Calculated properties

Compound  Functional  Electron barrier [eV]
Ta2O5 (100) with a Bi (0001) overlayer  r2SCAN+rVV10 with HSE06 band edges  0.57